compound; space group; system; method; remark; result
rhombohedral K₂Cd(SeO₃)₂; R3̄m, No. 166; indium at the cadmium position (In_Cd), in the growth that favours it most; r2SCAN with HSE06 band edges; further charges may be stable; defect formation energy with E_F halfway between the VBM and CBM 0.40 eV
Co2Pt; Immm; -; r2SCAN; -; "cobalt 3d density of states at the Fermi energy per eV per cobalt atom 1.12; platinum 5d density of states at the Fermi energy per eV per platinum atom 0.39"
monoclinic Ag₃P₁₁; Cm, No. 8; -; mTASK; -; electron effective mass 0.55 m₀
NiPdO3; R-3; at 600 K; r2SCAN+U; -; "heat-carrier mean free path (median) 41 nm; median phonon group velocity (heat-carrying modes) 3.4 km/s; thermal-conductivity-weighted median phonon lifetime 9.9 ps"
orthorhombic TbAlB₄; Cmmm, No. 65; -; r2SCAN; -; "ρ_ph(300 K) along the best-conducting direction (r2SCAN) 6.39 μΩ-cm; resistivity anisotropy ρ_max/ρ_min (r2SCAN) 3.19; r2SCAN electron-phonon resistivity at 77 K in the Ziman approximation 0.65 μΩ-cm; temperature coefficient of resistivity (TCR) due to electron-phonon scattering at 300 K 0.535 % per K; r2SCAN Drude scattering time τ at 300 K 23.6 fs; ħω_p (r²SCAN) 4.30 eV"
wolframite-type ScTaO4; P2/c; Mg on Sc's site; DD-RSH-CAM; -; spectral width of the emission at T = 300 K (e⁻ capture, initial q = 0) 0.81 eV
trigonal NaAgPa₂N₄; P3̄m1, No. 164; -; HSE06, of the electrons alone, at long wavelengths; -; "birefringence δ 0.498; optical refractive index 2.536"
tetragonal HfZrMoAu; P4mm, No. 99; -; r2SCAN; -; "⟨V_Bader⟩(Hf) 14.8 Å^3; ⟨V_Bader⟩(Zr) 14.7 Å^3; ⟨V_Bader⟩(Mo) 21.6 Å^3; ⟨V_Bader⟩(Au) 24.8 Å^3"
F_O at the Au(001)/β-Ga₂O₃(100) interface; -; 2.83×10¹⁴ per cm²; r2SCAN; "a lone dopant may differ; an idealized interface; this method failed its lab check on Si and Ge"; "n-type SBH 0.10 eV; p-type Schottky barrier height 2.93 eV"
orthorhombic NaCuPaS₃; Cmcm, No. 63; -; HSE06; -; calculated energy band gap 2.02 eV
Cr(110) on Y2Si2O7(110) (thortveitite structure); -; -; r2SCAN+rVV10 with HSE06 band edges; -; φ_Bn 1.92 eV
cubic Zn₄P₆N₁₂Se; I4̄3m, No. 217; -; r2SCAN; -; "principal EFG component V_zz at the N site -5.80 ×10²¹ V/m²; asymmetry parameter of the electric field gradient at N 0.82; modulus of the nitrogen nuclear quadrupole coupling e²Qq/h 2.87 MHz; maximum nitrogen nuclear quadrupole resonance (NQR) frequency 2.73 MHz; principal EFG component V_zz at the Se site 0.00 ×10²¹ V/m²"